Simulation summary

O$_{5}$V$_{2}$ (space group #75) by r2SCAN+rVV10 => ρ$_{calc}$ 3.56 g/cm³, energy relative to competing phases 9 meV atom⁻¹, atomisation energy per atom 5.94 eV atom⁻¹ [expt.: O5V2 (Pmmn): density = 3.4 g/cm³ (given as relative density), cohesive energy = 5.6292 eV per atom (0 K)]
amorphous Si37Hf36Al27 oxide by r2SCAN+rVV10 (remark: a learned potential made the glass) => volumetric mass density 5.103 g/cm³, elastic modulus 100.795 GPa, mean coordination of the cations 4.827, average bond distance 1.883 Å, ΔE$_{f}$ -3.277 eV atom⁻¹
BiCu$_{2}$LaO$_{2}$S$_{2}$ (space group #35) by r2SCAN => ρ$_{calc}$ 7.179 g/cm³, average nearest-neighbor distance ⟨d$_{NN}$⟩ 2.340 Å, cell parameter a 5.544 Å, lattice constant b 16.60 Å, lattice constant c 8.610 Å, mean distance d$_{avg}$ of the 4 nearest atoms from the S site 2.397 Å
AgO$_{7}$Si$_{2}$Zr (space group #5) by r2SCAN => ρ$_{calc}$ 4.49 g/cm³
Fe$_{2}$MnSe$_{4}$ (space group #50) by r2SCAN+rVV10 => ρ$_{calc}$ 4.67 g/cm³, atomisation energy per atom 3.94 eV atom⁻¹
AlHgRbSe$_{3}$ (space group #14) by r2SCAN => ρ$_{calc}$ 4.56 g/cm³, energy relative to competing phases 33 meV atom⁻¹, atomisation energy per atom 3.03 eV atom⁻¹
melt-quenched amorphous 57.1ZrO$_{2}$·14.3Bi$_{2}$O$_{3}$·28.6TiO$_{2}$ by r2SCAN+rVV10 (remark: a learned potential made the glass) => density d 6.16 g/cm³
La$_{2}$LiO$_{6}$Os (space group #14) by r2SCAN => ρ$_{calc}$ 7.63 g/cm³, energy relative to competing phases -44 meV atom⁻¹, atomisation energy per atom 6.18 eV atom⁻¹
Ag$_{8}$Bi$_{7}$Br$_{48}$Cs$_{16}$Tl (space group #225) by HSEsol => ρ$_{calc}$ 5.05 g/cm³, energy relative to competing phases -2 meV atom⁻¹
Hf$_{4}$N$_{5}$ (space group #12) by r2SCAN => ρ$_{calc}$ 11.35 g/cm³, atomisation energy per atom 7.39 eV atom⁻¹, density of states at the Fermi energy 0.178 per eV per atom
alpha-MoO$_{3}$ (space group #62) by r2SCAN+rVV10 => ρ$_{calc}$ 4.83 g/cm³, atomisation energy per atom 5.71 eV atom⁻¹ [expt.: density = 4.69 g/cm³ (orthorhombic), cohesive energy = 2136 kJ/mol (orthorhombic, atomization energy at 0 K)]
melt-quenched amorphous La$_{0.61}$Al$_{0.39}$O$_{1.186}$N$_{0.209}$ by r2SCAN+rVV10 (remark: a learned potential made the glass) => density d 5.33 g/cm³
GeSe$_{6}$Si$_{2}$ (space group #122) by r2SCAN+rVV10 => ρ$_{calc}$ 4.27 g/cm³, energy relative to competing phases 1 meV atom⁻¹, atomisation energy per atom 3.76 eV atom⁻¹
Na3MgP (space group P4/nmm) by r2SCAN => ρ$_{calc}$ 1.48 g/cm³, energy relative to competing phases 47 meV atom⁻¹, atomisation energy per atom 2.08 eV atom⁻¹, density of states at the Fermi energy 0.24 per eV per atom
Mn4NiSiB2 (space group I4/mcm) by r2SCAN => ρ$_{calc}$ 6.62 g/cm³, energy relative to competing phases 98 meV atom⁻¹, atomisation energy per atom 4.68 eV atom⁻¹, density of states at the Fermi energy 0.54 per eV per atom
Sr15B4N14 (space group P4) by r2SCAN => ρ$_{calc}$ 4.20 g/cm³, energy relative to competing phases 48 meV atom⁻¹, atomisation energy per atom 4.59 eV atom⁻¹
ordered PdSe$_{0.5}$S$_{0.5}$ (space group #77) by r2SCAN+rVV10 => ρ$_{calc}$ 7.27 g/cm³, energy relative to competing phases 27 meV atom⁻¹, atomisation energy per atom 4.07 eV atom⁻¹, density of states at the Fermi energy 0.02 per eV per atom
chalcopyrite-type P$_{2}$SiZn by r2SCAN+rVV10 => ρ$_{calc}$ 3.44 g/cm³, energy relative to competing phases -161 meV atom⁻¹, atomisation energy per atom 3.79 eV atom⁻¹ [expt.: density = 3.39 g/cm³ (X-ray)]
Al$_{2}$Ga$_{5}$N$_{7}$ (space group #44), Imm2-type order, 48% pairs of dissimilar atoms by r2SCAN => ρ$_{calc}$ 5.333 g/cm³, average nearest-neighbor distance ⟨d$_{NN}$⟩ 1.913 Å, cell parameter a 3.158 Å, lattice constant b 22.11 Å, lattice constant c 4.463 Å
Mg2AgAu3Hg10 (space group Cm) by r2SCAN => ρ$_{calc}$ 12.42 g/cm³, average nearest-neighbor distance ⟨d$_{NN}$⟩ 2.834 Å, cell parameter a 10.36 Å, lattice constant b 9.614 Å, lattice constant c 7.497 Å, angle between the a and c axes of the conventional cell 99.53 degrees
CoNi (space group #166) by r2SCAN => ρ$_{calc}$ 9.23 g/cm³, energy relative to competing phases 40 meV atom⁻¹, atomisation energy per atom 4.65 eV atom⁻¹, density of states at the Fermi energy 1.00 per eV per atom
CsCu$_{2}$Sb$_{2}$ (space group #12), spin-restricted by r2SCAN => ρ$_{calc}$ 5.88 g/cm³, atomisation energy per atom 2.95 eV atom⁻¹, density of states at the Fermi energy 0.307 per eV per atom
Hf$_{7}$NiO$_{16}$Sr (space group #1) by r2SCAN => ρ$_{calc}$ 8.83 g/cm³, energy relative to competing phases 81 meV atom⁻¹, atomisation energy per atom 7.34 eV atom⁻¹
As$_{4}$OSSn$_{6}$ (space group #6) by r2SCAN => ρ$_{calc}$ 6.05 g/cm³, energy relative to competing phases 135 meV atom⁻¹, atomisation energy per atom 3.30 eV atom⁻¹, density of states at the Fermi energy 0.28 per eV per atom